Calculated properties

Calculations on the Li-Zr-Ru-Rh compound LiZrRuRh [F-43m] with r2SCAN+rVV10 yield a mean absorption of a small sphere in water from 700 to 1350 nm of 2.8 μm² per μm³ and a mean absorption of a small sphere in water from 400 to 700 nm of 15.7 μm² per μm³. With DFT-r2SCAN, we obtain for the Ni-In-Sn compound Ni2InSn3 [Fmm2] a mean absorption of a small sphere in water from 700 to 1350 nm of 3.8 μm² per μm³ and a mean absorption of a small sphere in water from 400 to 700 nm of 10.6 μm² per μm³.